Calculated properties

formula & symmetry & method & result \\
\hline
La10Ga3Sb3 & P-62m, no. 189 & DFT-r2SCAN & nearest neighbours (La–Ga) 3.18 Å; nearest neighbours (La–Sb) 3.21 Å \\
BaCdO2 & Pnma & DFT-r2SCAN & nearest neighbours (Cd–O) 2.25 Å; nearest neighbours (Ba–O) 2.72 Å \\
Ni5P & C2/m, no. 12 & DFT-r2SCAN & nearest neighbours (Ni–P) 2.19 Å \\
Pu3V2N6 & I4/mmm, no. 139 & DFT-r2SCAN & nearest neighbours (V–N) 1.79 Å; nearest neighbours (Pu–N) 2.37 Å \\